{"formula": "tantalum diphosphide", "sg": "C2/m, monoclinic", "xc": "DFT-PBEsol", "unit cell volume [Å³]": 186.9, "number of atoms in the cell": 12, "volume per atom [Å³]": 15.58}
{"formula": "Cs2CaAt2Cl2", "sg": "I4/mmm, tetragonal", "xc": "r2SCAN+rVV10", "cell volume V [Å³]": 571.8, "number of formula units Z": 2, "volume per atom [Å³]": 40.84}
{"formula": "intermetallic LaYCo2", "sg": "Amm2, orthorhombic", "xc": "PET-OMat-S (machine-learned potential)", "cell volume V (8 atoms) [Å³]": 172.2}
{"formula": "rubidium hexachlorotitanate", "sg": "P-3m1, trigonal", "xc": "DFT (LDA)", "unit cell volume (Z = 1) [Å³]": 217.4, "volume per atom [Å³]": 24.15}
{"formula": "Y3GaN (yttrium gallium nitride)", "sg": "Pm-3m, cubic", "xc": "DFT-r2SCAN", "unit cell volume (5 atoms) [Å³]": 106.3}
{"formula": "Mn3PtN", "sg": "P-4m2", "xc": "MS-B86bl", "cell volume V (5 atoms) [Å³]": 60.74}
{"formula": "CdHgSSe", "sg": "R3m, rhombohedral", "xc": "PET-OMAD-S (machine-learned potential)", "cell volume V (hexagonal axes) [Å³]": 320.4, "number of formula units Z": 3, "volume per atom [Å³]": 26.70}
{"formula": "intermetallic TaCo", "sg": "Pm-3m, cubic", "xc": "DFT-r2SCAN", "remark": "not the ground state", "volume of the conventional unit cell [Å³]": 28.96, "number of atoms in the cell": 2}